{"formula": "Sr3HfGe2O9", "sg": "P-3m1", "xc": "r²SCAN", "G [GPa]": 120, "Young modulus [GPa]": 295, "transverse contraction ratio": 0.23, "D_calc [g cm⁻³]": 6.80, "hydrostatic bulk modulus [GPa]": 184, "universal anisotropy factor A_U": 0.03}
{"formula": "Cd4AsTe2I", "sg": "I-42m", "xc": "r2SCAN+rVV10", "G [GPa]": 11.7, "Young modulus [GPa]": 31.9, "transverse contraction ratio": 0.36, "D_calc [g cm⁻³]": 5.55, "hydrostatic bulk modulus [GPa]": 39.0, "universal anisotropy factor A_U": 1.1}
{"formula": "Ag2MgSnTe4", "sg": "I-4", "xc": "r2SCAN+rVV10", "G [GPa]": 13, "Young modulus [GPa]": 34}
{"formula": "NiPdV2O8", "sg": "P-3m1", "xc": "r2SCAN+U", "G [GPa]": 41.1, "Young modulus [GPa]": 111, "transverse contraction ratio": 0.35, "D_calc [g cm⁻³]": 4.42, "hydrostatic bulk modulus [GPa]": 116, "universal anisotropy factor A_U": 0.31}
{"formula": "NaAgO", "sg": "I4/mmm", "xc": "r²SCAN", "G [GPa]": 20.3, "Young modulus [GPa]": 53.8, "transverse contraction ratio": 0.32, "D_calc [g cm⁻³]": 4.77, "hydrostatic bulk modulus [GPa]": 50.0, "universal anisotropy factor A_U": 1.2}
{"formula": "HfZn2Al", "sg": "P4/mmm", "xc": "r²SCAN", "G [GPa]": 80.1, "Young modulus [GPa]": 195, "transverse contraction ratio": 0.22, "D_calc [g cm⁻³]": 8.66, "hydrostatic bulk modulus [GPa]": 115, "universal anisotropy factor A_U": 0.12}
{"formula": "La4RuGe", "sg": "C2/c", "xc": "r²SCAN", "G [GPa]": 19.2, "Young modulus [GPa]": 48.9, "transverse contraction ratio": 0.27, "D_calc [g cm⁻³]": 6.79, "hydrostatic bulk modulus [GPa]": 34.4, "universal anisotropy factor A_U": 0.64}
{"formula": "Y3Mg3CuAuAl", "sg": "P-6", "xc": "r²SCAN", "G [GPa]": 34.2, "Young modulus [GPa]": 87.4, "transverse contraction ratio": 0.28, "D_calc [g cm⁻³]": 5.11, "hydrostatic bulk modulus [GPa]": 65.8, "universal anisotropy factor A_U": 1.5}